orthorhombic Zr₃RhPt₂Zn₂Al [Amm2]
functional: r2SCAN meta-GGA
unit-cell volume (Z = 2): 311.4 Å³

hexagonal Mn₅Au [P6̄2m]
functional: r2SCAN meta-GGA
remark: doubtful
unit-cell volume (Z = 1): 93.34 Å³

trigonal AlGeP [P3m1]
functional: r2SCAN meta-GGA
unit-cell volume: 128.3 Å³
number of atoms in the cell: 6

tetragonal CeCuAs₂ [P4/nmm]
functional: r2SCAN meta-GGA
unit-cell volume: 159.0 Å³
number of atoms in the cell: 8
volume per atom: 19.88 Å³